Computed values

- BaSrZrHfO₆ (Pmmm, #47): rVV10+U unit cell volume 148.0 Å³, number of atoms in the cell 10, volume per atom 14.80 Å³
- Cd₃Pb₃Se₂Te₄ (Cm, #8): DFT (r2SCAN) unit cell volume 823.1 Å³, number of formula units Z 2
- Bi₂CuBr₃ (C2/m, #12): vdW-DF-cx unit cell volume 727.7 Å³, number of atoms in the cell 24
- chalcopyrite GaAlAs₂: PET-OMat-S (machine-learned potential) unit cell volume 378.9 Å³, number of atoms in the cell 16
- ZnAlInSe₄ (I4̄, #82): DFT-LDA unit cell volume (14 atoms) 335.8 Å³
- Zn₁₁Mn₆Fe₆O₃₂ (R3̄m, #166): r2SCAN+U unit cell volume (hexagonal axes, Z = 3) 1739 Å³, volume per atom 10.54 Å³
- CdAlSbTe (R3m): r2SCAN+rVV10 unit cell volume (hexagonal axes) 380.5 Å³, number of atoms in the cell 12
- Ta2Pd4Au3 (C2/m): DFT (PBEsol) unit cell volume (Z = 2) 282.1 Å³
- MnPd₆Au₂ (C2/m, #12): DFT (r2SCAN) unit cell volume 278.3 Å³, number of formula units Z 2
- Y₂MoCo₂ (Immm, #71): BEEF-vdW unit cell volume 188.8 Å³, number of formula units Z 2, volume per atom 18.88 Å³
- CuS (P4₂/mmc, #131): DFT (r2SCAN) unit cell volume (Z = 2) 71.35 Å³
- Rb₂SeCl₄IBr (I4mm, #107): BLYP unit cell volume (18 atoms) 676.0 Å³